Hf4Co3Ru (space group I4/mmm)
functional: r2SCAN
interband ε2 (0.5 eV): 49
interband ε2 (0.75 eV): 22
interband ε2 (1 eV): 14
interband ε2 (1.25 eV): 14
interband ε2 (1.5 eV): 14
interband ε2 (2 eV): 14

wurtzite AlN (space group P63mc), B on Al's site next to Mg on Al's site
functional: HSE06
binding energy (positive if they attract) (B_Al(+1) + Mg_Al(0) → B_Al–Mg_Al(+1)): 0.50 eV
binding energy (positive if they attract) (B_Al(0) + Mg_Al(0) → B_Al–Mg_Al(0)): 0.81 eV
binding energy (positive if they attract) (B_Al(0) + Mg_Al(-1) → B_Al–Mg_Al(-1)): 0.12 eV

Ga2SrGeO6 (space group C2/c)
functional: r2SCAN
electrons per atom (filled shells, Ga 4s): 0.5
band centre from the valence band top (filled shells, Ga 4s): -5.52 eV
electrons per atom (filled shells, Ga 4p): 0.8
band centre from the valence band top (filled shells, Ga 4p): -3.12 eV
electrons per atom (filled shells, Ge 4s): 0.5
band centre from the valence band top (filled shells, Ge 4s): -7.39 eV

TiSc (space group Pbcm)
functional: r2SCAN
remark: The state that began with all its spins parallel has lost its moments, and lies 20 meV per spin above this order in r2SCAN, which is far less than parallel spins do in the model. So its spins don't follow the model, and none of these values can be relied on
Curie Weiss temperature: -199 K
magnon bandwidth: 473 meV